## Nb8C3N5 (Amm2), B substituting for C (site 2 of 3), 1 in 6
r²SCAN results
lattice constant a: 3.000 Å
lattice constant b: 11.46 Å
lattice constant c: 10.39 Å
mean distance from the doped site to its 6 nearest neighbours: 2.256 Å
change in volume per atom: 0.689 %

## calcium magnesium titanium oxide (CaMgTi<sub>4</sub>O<sub>10</sub>) (No. 38), +1% uniaxial strain along [001]
HSE results
lattice constant a: 11.41 Å
lattice constant b: 3.713 Å
lattice constant c: 10.58 Å
density: 3.083 g/cm³
mean distance to the nearest neighbour: 1.834 Å
shortest distance from O to its first shell of neighbours: 1.653 Å